First-principles data

| Formula | Symmetry | Case | Method | Remark | Surface energy [J/m²] |
|---|---|---|---|---|---|
| WMoF6 | R-3 | (0001) surface, ending in half a plane of Mo over 3 F | r2SCAN+U | - | 1.1 |
| (013) orthorhombic ordered Cd0.5Zn0.5Sb2 surface | P212121, orthorhombic | - | r²SCAN | - | 0.4 |
| (051) orthorhombic In1 Pt3 Sb2 Y3 surface | Imm2, orthorhombic | - | r²SCAN | - | 1.2 |
| FePt4 | I4/m | (110) surface, 4.3 Å film | HISS | doubtful: it includes the strain energy of another functional's geometry | 2.3 |
| (10-10) hexagonal Cs1 I3 Mg1 surface | P63/mmc, hexagonal | - | r²SCAN | - | 0.1 |
| (10-14) rhombohedral C1 Ca1 O4 Pa2 surface | R-3m, rhombohedral | - | r²SCAN | - | 0.9 |
| Cu2Al2Se3S | C2 | (11-1) surface | r²SCAN | - | 0.5 |
| (101) tetragonal In2 Ni4 Sr1 surface | I4/mcm, tetragonal | slab thickness = 11.0 Å | MACE-MPA-0 (machine-learned potential) | - | 1.0 |